DFT results

Crystal	Space group	System	Method	Calculated smallest direct gap [eV]
alpha-GeTe	R3m	-	B3PW91	1.422
ordered Mg₀.₇₅Zn₀.₂₅O	C2/m, no. 12	+1.5% (001) biaxial strain	PBE0@PBE	5.678